First-principles data

## CoInSn (F-43m)
PET-OMat-S (machine-learned potential) results
conventional cell volume: 239.0 Å³
number of atoms in the cell: 12

## CaLaIrRuSn2 (Pmm2)
PET-MAD-S 1.6 (machine-learned potential) results
volume of the conventional unit cell: 145.7 Å³
number of atoms in the cell: 6

## Lu-Ru-Zn compound LuRuZn4 (F-43m)
DFT-PBEsol results
conventional cell volume (Z = 4): 351.9 Å³

## magnesium zinc oxide (MgZn2O3) (C2221)
PET-OMAD-S (machine-learned potential) results
unit cell volume (Z = 4): 284.2 Å³
volume per atom: 11.84 Å³